DFT results

| crystal | space group | system | method | remark | result | observed |
|---|---|---|---|---|---|---|
| NO$_{22}$Zr$_{6}$S$_{5}$F$_{15}$ | P1, No. 1 | spin-paired calculation | r2SCAN | - | theoretical density 2.71 g/cm3; atomization energy per atom 5.20 eV/atom | - |
| AlPtV$_{6}$ | Pm$\bar{3}$, No. 200 | - | r2SCAN | - | theoretical density 8.036 g/cm3; nearest-neighbor distance averaged over all atoms 2.448 Å; lattice parameter a 4.777 Å; mean V-site bond distance (CN = 14) 2.776 Å | - |
| Ta$_{2}$Bi$_{24}$O$_{41}$ | P222, No. 16 | - | r2SCAN | - | theoretical density 9.05 g/cm3; energy above the lowest-energy combination of other phases 27 meV per atom; atomization energy per atom 4.26 eV/atom | - |
| Sn$_{2}$CuPtNa$_{2}$ | P2$_{1}$/c, No. 14 | - | r2SCAN | - | theoretical density 7.05 g/cm3; energy above the lowest-energy combination of other phases 47 meV per atom; atomization energy per atom 3.35 eV/atom; density of states at the Fermi level 0.34 per eV per atom | - |
| RuCuO$_{3}$ | P$\bar{1}$, No. 2 | - | r2SCAN | - | theoretical density 6.46 g/cm3 | - |
| amorphous Al78Mg22 oxide | - | - | r2SCAN+rVV10 | a learned potential made the glass | density (d) 3.069 g/cm3; elastic modulus (E) 144.764 GPa; ⟨CN_cation⟩ 4.528; average bond length d$_{avg}$ 1.853 Å; energy of formation from the elements -3.178 eV/atom | - |
| BC$_{18}$O$_{2}$F$_{15}$ | P$\bar{1}$, No. 2 | - | r2SCAN+rVV10 | - | theoretical density 2.13 g/cm3; energy above the lowest-energy combination of other phases 392 meV per atom; atomization energy per atom 5.46 eV/atom | - |
| melt-quenched amorphous La$_{0.77}$Zr$_{0.23}$O$_{1.615}$ | - | - | r2SCAN+rVV10 | a learned potential made the glass | density (d) 6.028 g/cm3; elastic modulus (E) 82.4 GPa; ⟨CN_cation⟩ 6.41; average bond length d$_{avg}$ 2.391 Å; energy of formation from the elements -3.69 eV/atom | - |
| Ti$_{7}$B$_{3}$ | P2$_{1}$/m, No. 11 | - | r2SCAN | - | theoretical density 4.57 g/cm3; energy above the lowest-energy combination of other phases 13 meV per atom; atomization energy per atom 5.66 eV/atom; density of states at the Fermi level 0.52 per eV per atom | - |
| Au$_{9}$Pd$_{2}$Sr$_{3}$ | Immm, No. 71 | - | r2SCAN | - | theoretical density 12.29 g/cm3; energy above the lowest-energy combination of other phases 32 meV per atom; atomization energy per atom 3.75 eV/atom; density of states at the Fermi level 0.32 per eV per atom | - |
| melt-quenched amorphous Ge$_{36}$Se$_{22}$Te$_{42}$ | - | - | r2SCAN+rVV10 | a learned potential made the glass | mass per unit volume 5.08 g/cm3 | - |
| Mo$_{15}$HfC$_{8}$ | P1, No. 1 | - | r2SCAN | - | theoretical density 9.42 g/cm3; energy above the lowest-energy combination of other phases 24 meV per atom; atomization energy per atom 6.50 eV/atom; density of states at the Fermi level 0.50 per eV per atom | - |
| melt-quenched amorphous Si$_{0.88}$K$_{0.12}$O$_{1.82}$ | - | - | r2SCAN+rVV10 | a learned potential made the glass; the cells have voids | mass per unit volume 2.22 g/cm3 | - |
| PbSnZn$_{2}$As$_{4}$ | Ama2, No. 40 | - | r2SCAN | - | theoretical density 6.048 g/cm3; nearest-neighbor distance averaged over all atoms 2.513 Å; lattice parameter a 8.355 Å; b-axis length 8.370 Å; lattice constant c 11.88 Å; mean Pb-site bond distance (CN = 4) 2.716 Å | - |
| Cu$_{3}$Sr$_{2}$ | Cmcm, No. 63 | - | r2SCAN | - | theoretical density 4.93 g/cm3; energy above the lowest-energy combination of other phases 40 meV per atom; atomization energy per atom 3.08 eV/atom; density of states at the Fermi level 0.47 per eV per atom | - |
| Mo$_{3}$PN$_{4}$ | P6$_{3}$/mcm, No. 193 | - | r2SCAN+rVV10 | - | theoretical density 7.22 g/cm3; energy above the lowest-energy combination of other phases 289 meV per atom; atomization energy per atom 5.44 eV/atom; density of states at the Fermi level 0.53 per eV per atom | - |
| NbLiO$_{3}$ | R3m, No. 160 | - | HSE06 | - | theoretical density 3.994 g/cm3; nearest-neighbor distance averaged over all atoms 1.880 Å; lattice parameter a 5.499 Å; lattice constant c 7.043 Å; mean Li-site bond distance (CN = 12) 2.738 Å | NbLiO3 (R3c): density = 4.7 g/cm³ (single crystal, trigonal 3m) |
| a-Mo$_{11}$Nb$_{13}$Ni$_{14}$W$_{62}$ | - | - | r2SCAN | a learned potential made the glass | density (d) 15.222 g/cm3; mean coordination number (MCN) 12.731; average bond length d$_{avg}$ 2.850 Å; energy of formation from the elements 0.298 eV/atom | - |
| Ti$_{3}$CrS$_{6}$ | R$\bar{3}$, No. 148 | - | r2SCAN | - | theoretical density 3.64 g/cm3; energy above the lowest-energy combination of other phases 2 meV per atom; atomization energy per atom 5.02 eV/atom; density of states at the Fermi level 0.42 per eV per atom | - |
| orthorhombic IrSi | - | - | r2SCAN | - | theoretical density 12.95 g/cm3; energy above the lowest-energy combination of other phases -28 meV per atom; atomization energy per atom 6.61 eV/atom; density of states at the Fermi level 0.35 per eV per atom | density = 13.065 g/cm³ (X-ray) |
| Be2PN3 | Cmc21 | - | r2SCAN | - | theoretical density 3.23 g/cm3; energy above the lowest-energy combination of other phases -164 meV per atom; atomization energy per atom 5.39 eV/atom | - |
| amorphous Hf62Sc38 oxide | - | - | r2SCAN+rVV10 | a learned potential made the glass | mass per unit volume 7.63 g/cm3 | - |
| TiAl$_{2}$O$_{5}$ | Pnma, No. 62 | - | r2SCAN | - | theoretical density 3.38 g/cm3; energy above the lowest-energy combination of other phases 63 meV per atom; atomization energy per atom 6.51 eV/atom | TiAl2O5 (Cmcm): density = 3.702 g/cm³ |
| Cu$_{2}$Ag$_{2}$O$_{3}$ | I4$_{1}$/amd, No. 141 | - | r2SCAN+rVV10 | - | theoretical density 7.13 g/cm3; atomization energy per atom 3.83 eV/atom | - |
| MgHg2Te3 | I-4m2 | - | r2SCAN | - | theoretical density 6.408 g/cm3; nearest-neighbor distance averaged over all atoms 2.820 Å; lattice parameter a 4.640 Å; lattice constant c 19.46 Å; mean Mg-site bond distance (CN = 4) 2.798 Å | - |
| TiSe$_{2}$O$_{6}$ | Pa$\bar{3}$, No. 205 | - | r2SCAN+rVV10 | - | theoretical density 3.87 g/cm3; energy above the lowest-energy combination of other phases -45 meV per atom; atomization energy per atom 4.72 eV/atom | - |
| FeLiSe$_{2}$ | P$\bar{4}$2m, No. 111 | - | r2SCAN+rVV10 | - | theoretical density 3.70 g/cm3; atomization energy per atom 3.74 eV/atom | - |
| CdLaPTe | P3m1, No. 156 | - | r2SCAN | - | theoretical density 5.59 g/cm3; atomization energy per atom 3.80 eV/atom | - |
| Zr$_{3}$MnN$_{5}$ | Cm, No. 8 | - | r2SCAN | - | theoretical density 5.49 g/cm3; atomization energy per atom 6.40 eV/atom | - |
| KTeCl5 | Cc | - | r2SCAN | - | theoretical density 2.60 g/cm3; energy above the lowest-energy combination of other phases 45 meV per atom; atomization energy per atom 2.53 eV/atom | - |
| NiMg$_{3}$Sb | P2, No. 3 | - | r2SCAN+rVV10 | - | theoretical density 3.83 g/cm3; energy above the lowest-energy combination of other phases 90 meV per atom; atomization energy per atom 2.84 eV/atom; density of states at the Fermi level 0.27 per eV per atom | - |
| ZrSc | P$\bar{6}$m2, No. 187 | - | r2SCAN+rVV10 | - | theoretical density 4.77 g/cm3; energy above the lowest-energy combination of other phases 40 meV per atom; atomization energy per atom 5.07 eV/atom; density of states at the Fermi level 1.26 per eV per atom | - |